r²SCAN gives Zn₂CuGeO₄ [No. 160] a volume of the conventional unit cell (hexagonal axes, Z = 3) of 290.2 Å³ and a volume per atom of 12.09 Å³. TPSS gives InGaAsP [Pmm2] a volume of the conventional unit cell (4 atoms) of 98.73 Å³.